Computed values

r2SCAN+rVV10 shifted to the HSE06 gap predicts that ZnGeF4 (C2/c) has a long-wavelength index of refraction of 1.70, a high-frequency relative permittivity of 2.90, a real refractive index (589 nm) of 1.74, a long-wavelength birefringence of 0.087, an optical birefringence at 589 nm of 0.104 and an Abbe's number of 25.